Crystal; Space group; Case; Functional; Longest As–neighbour distance in the first coordination sphere [Å]; Relative change in the (010) interplanar spacing [%]
CuPb2As3; Cc, no. 9; -1.5% biaxial strain in the (010) plane; r2SCAN; 2.368; 1.282